Au4SnO4 (P42/n) | derived from AMSET without the carriers' screening of phonons (r2SCAN's bands fitted to HSE06's, with spin-orbit coupling), and from the phonons' Boltzmann equation (r2SCAN) | figure of merit zT at 600 K and optimal hole doping, with κl scaled from its 300 K value 0.64
NaCuIn₂Te₄ (I4̄), temperature: 300 | derived from AMSET without the carriers' screening of phonons (r2SCAN's bands fitted to HSE06's, with spin-orbit coupling), and from the phonons' Boltzmann equation (r2SCAN) | figure of merit zT at 600 K and optimal hole doping, with κl scaled from its 300 K value 0.74
ordered CdSe₁.₅S₀.₅ (Pc) | derived from AMSET without the carriers' screening of phonons (r2SCAN's bands fitted to HSE06's, with spin-orbit coupling), and from the phonons' Boltzmann equation (r2SCAN+rVV10) | figure of merit zT at 600 K and optimal hole doping, with κl scaled from its 300 K value 0.83
LaZnPO (P4/nmm) | derived from AMSET without the carriers' screening of phonons (r2SCAN's bands fitted to HSE06's, with spin-orbit coupling), and from the phonons' Boltzmann equation (r2SCAN+rVV10) | figure of merit zT at 600 K and optimal hole doping, with κl scaled from its 300 K value 0.145